First-principles data

When the titanium niobium carbide Ti5NbC6 (C2/m) is calculated with DFT (r2SCAN), the ratio of the second-greatest to the greatest of the three principal plasma energies is 0.99, the share of sunlight that a flat surface absorbs is 51 %, the transmittance of daylight through a film 10 nm thick is 25 %, the plasmonic quality −ε1/ε2 at 633 nm is 0.00, the reflectance at 633 nm is 46 % and the contrast of the reflectance between polarisations at 633 nm is 0 points.

We ran LDA (VWN) on ordered Cd0.25Zn0.75O (R-3m) and found that its mean electron mass is 0.15 m_e.

We ran r2SCAN with HSE06 band edges on F on O's site in LaCuOSe (P4/nmm) (in the growth that favours it most) (remark: further charges may be stable) and found that its formation energy with Fermi level in mid gap is 0.78 eV.

We ran r2SCAN+SOC on hole transport in BaTa2O3(AsO4)2 (R-3m) and found that its Seebeck coefficient at 900 K (doping 1e+18 per cm³) is 832 μV/K, its Seebeck coefficient at 900 K (doping 1e+19 per cm³) is 634 μV/K, its Seebeck coefficient at 900 K (doping 1e+20 per cm³) is 436 μV/K and its Seebeck coefficient at 900 K (doping 1e+21 per cm³) is 239 μV/K.

When Sr2PtAu (P4/mmm) is calculated with hybrid DFT (HSE06), the density of states within about 0.2 eV of the Fermi level is 0.398 states/eV per atom, the mean Fermi velocity is 6.963 10⁵ m/s, the shear modulus (Hill average) is 21.53 GPa, the Young's modulus (Hill average) is 55.75 GPa, the elastic constant C11 is 77.26 GPa and the elastic constant C12 is 31.40 GPa.

When a randomly substituted solid solution of SrHf0.5Zr0.5O3 (I4/mcm) is calculated with hybrid DFT (HSE06) (remark: The cell didn't keep the structure that is given, since the atoms of one kind of site moved 0.35 Å together, so its values are those of a distorted form), the calculated band gap with spin-orbit coupling is 5.41 eV and the calculated least direct gap is 5.70 eV.

We ran DFT (r2SCAN) on Cu2HgSnS2Te2 (Fmm2) and found that its density of states within about 0.4 eV of the Fermi level is 0.149 states/eV per atom.

We ran hybrid DFT (HSE06) on Sn on In's site in Cs2RbInP2 (Ibam) (remark: further charges may be stable) and found that its transition level above valence band (+1/0) is 1.53 eV and its transition level below conduction band (+1/0) is 0.03 eV.

We ran r2SCAN shifted to the HSE06 gap on the gallium tantalum vanadium selenide GaTa2V2Se8 (Imm2) and found that its calculated onset above band gap is 0.27 eV, its onset of direct absorption at 10 per μm is 1.77 eV, its direct absorption at 589 nm is 9.7 per μm and its efficiency of an ideal solar cell 0.5 μm thick by direct absorption is 22.3 %.

We ran PET-OMAD-S (machine-learned potential) on the tin sulfide Sn3S (Pmm2) (+2% biaxial strain in the (001) plane) and found that its energy relative to the unstrained cell is 5.993 meV/atom and its mean in-plane stress, positive in tension is 1.836 GPa.

We ran WC on LiCu3 intermetallic (Pm-3m) (remark: doubtful) and found that its mean Fermi velocity is 7.434 10⁵ m/s.

When La5Ga2Sn5 intermetallic (C2/m) is calculated with DFT (r2SCAN), the field gradient Vzz (Ga) is -3.34 ×10²¹ V/m², the field gradient's asymmetry (Ga) is 0.07, the quadrupole coupling size (Ga) is 13.8 MHz and the highest NQR line (Ga) is 6.91 MHz.

We ran r2SCAN+rVV10 on the barium silver arsenide Ba3Ag2As4 (C2/m) and found that its states at the Fermi level is 0.096 per eV per atom.

We ran r2SCAN+rVV10 with HSE06 band edges on the Se(Te) defect in AgInTeSe (Cc) (in the growth that favours it most) and found that its formation energy with Fermi level at valence band top (charge 0) is 0.05 eV.

We ran r2SCAN+rVV10 on the lanthanum bismuth bromide La5Bi3Br (P63/mcm) and found that its electrons per atom (filled shells, La 5d) is 2.2, its band centre from the Fermi level (filled shells, La 5d) is -1.86 eV, its electrons per atom (filled shells, La 4f) is 0.1, its band centre from the Fermi level (filled shells, La 4f) is -1.70 eV, its electrons per atom (filled shells, Bi 6s) is 1.6 and its band centre from the Fermi level (filled shells, Bi 6s) is -10.92 eV.

We ran HSE06, as a correction to r2SCAN+rVV10 on the (010) surface of Cs2PdSb2 (Cmcm) and found that its surface ionisation energy by HSE06 is 2.64 eV and its surface electron affinity by HSE06 is 1.39 eV.

We ran r2SCAN with HSE06 band edges on the Sr(Dy) defect in strontium dysprosium niobium oxide Sr2DyNbO6 (P21/c) (in the growth that favours it most) and found that its formation energy with Fermi level in mid gap is 0.25 eV.

When the Al(Ti) defect in zinc titanium fluoride ZnTiF6 (R-3) is calculated with r2SCAN with HSE06 band edges (remark: further charges may be stable), the zero phonon line (electron capture at charge 0) is 4.23 eV, the relaxation energy (electron capture at charge 0) is 2.57 eV, the mean phonon energy (electron capture at charge 0) is 51 meV, the lower bound on the Huang Rhys factor (electron capture at charge 0) is 50.1, the classical barrier to nonradiative capture (electron capture at charge 0) is 0.27 eV and the emission peak if radiative (electron capture at charge 0) is 1.66 eV.

When La2PtZn (P21/m) is calculated with DFT (r2SCAN), the unscreened plasma energy of free electrons is 3.36 eV, the least unscreened plasma energy over polarisations is 3.19 eV, the lowest plasmon is 12.01 eV, the plasmonic quality −ε1/ε2 at 633 nm is 0.73, the sunlight absorbed by an opaque piece is 38 % and the daylight through a 10 nm film is 41 %.

When the palladium boride Pd5B (Cm) is calculated with DFT (r2SCAN), the states at the Fermi level is 0.56 per eV per atom.

When Zr2V2Rh (I4/mmm) is calculated with DFT (r2SCAN), the nearest neighbours (V–V) is 2.68 Å and the nearest neighbours (Zr–Rh) is 2.83 Å.

When the Mg(Ga) defect in strontium scandium gallium sulfide Sr2ScGaS5 (Cmc21) (in the growth that favours it most) is calculated with r2SCAN with HSE06 band edges, the formation energy with Fermi level in mid gap is 0.16 eV.

We ran r2SCAN+SOC on the strontium silver fluoride SrAg2F4 (C2/m) and found that its valence spin splitting is 0.00 meV, its valence spin splitting coefficient α is 0.00 eV Å, its conduction spin splitting is 0.00 meV and its conduction spin splitting coefficient α is 0.00 eV Å.

When ScAg4 intermetallic (I4/mmm) is calculated with DFT (r2SCAN), the nearest neighbours (Ag–Ag) is 2.87 Å and the nearest neighbours (Sc–Ag) is 2.90 Å.

We ran DFT (r2SCAN) on Pb2GeF8 (C2/m) and found that its electron density of states mass is 1.8 m_e, its effective density of conduction states at 300 K is 5.8e+19 per cm³, its distance to the next conduction band is 1.17 eV, its hole mass is 2.6 m_e, its hole density of states mass is 6.1 m_e and its effective density of valence states at 300 K is 3.8e+20 per cm³.

Measurements on Ce (γ, Fm-3m) find a bulk modulus of 21.5 GPa (298 K). When Ce (Cmcm) is calculated with DFT (r2SCAN), the log moment slope with log volume is 16.3 and the hydrostatic bulk modulus is 41.5 GPa.

We ran DFT (r2SCAN) on Ta2Cr3Ge (P63/mmc) and found that its calculated band gap with spin-orbit coupling is 0.00 eV.

When Zr2SnC MAX phase (P63/mmc) is calculated with LAK, the energy of formation is -0.75 eV/atom.

We ran DFT (r2SCAN) on the strontium palladium germanide Sr2Pd2Ge (Fdd2) (remark: metallic, and in good metals electrons carry most of the heat) and found that its bulk over shear modulus is 2.36, its longitudinal sound speed is 3.72 km/s, its transverse sound speed is 1.94 km/s, its mean sound speed is 2.17 km/s, its Debye temperature is 224 K and its minimum lattice thermal conductivity is 0.51 W/(m K).

We ran DFT (PBEsol) on EuZn intermetallic (Pm-3m) and found that its phonon-limited resistivity at 300 K is 23.0 μΩ cm.

When fergusonite LuNbO4 (C2/c) (+2% uniaxial strain along [010]) is calculated with HSE06+BSE (remark: doubtful), the binding energy of the lowest direct exciton is 0.828 eV and the refractive index at 589 nm with excitons is 2.230.

We ran DFT (r2SCAN) on SrRhSi2 (Cmcm) and found that its net moment is 0.00 μB/atom.